DFT results

[r²SCAN+rVV10] SrAg5(11-21)/RhF3(01-12): shortest distance across = 2.31 Å, interface dipole = -4.31 eV
[HSE06] AgInxAl1−xO2 (x = 0.367) (#166), disordered solid solution: calculated band gap with spin-orbit coupling = 2.32 eV, least direct gap at the points calculated = 4.23 eV, calculated gap bowing = 0.22 eV